CdTe2 (space group Pa-3)
functional: r²SCAN+rVV10
E_b (hydrogenic donor): 9.9 meV
orbit radius of a donor electron in the hydrogenic model: 34.1 Å
static relative permittivity ε_r screening a point charge: 21.1